We ran r²SCAN+rVV10 on La$_8$As$_3$PS$_4$ [R$\bar{3}$m, #166] and found that its lanthanum 5d density of states at the Fermi energy per eV per lanthanum atom is 0.56, its lanthanum 4f density of states at the Fermi energy per eV per lanthanum atom is 0.10, its arsenic 4s density of states at the Fermi energy per eV per arsenic atom is 0.001, its arsenic 4p density of states at the Fermi energy per eV per arsenic atom is 0.080, its phosphorus 3p density of states at the Fermi energy per eV per phosphorus atom is 0.068 and its sulfur 3p density of states at the Fermi energy per eV per sulfur atom is 0.052.
We ran r²SCAN on YZn2Al3 [C2/m] and found that its yttrium 4d density of states at the Fermi energy per eV per yttrium atom is 0.71, its zinc 3d density of states at the Fermi energy per eV per zinc atom is 0.012 and its aluminum 3p density of states at the Fermi energy per eV per aluminum atom is 0.24.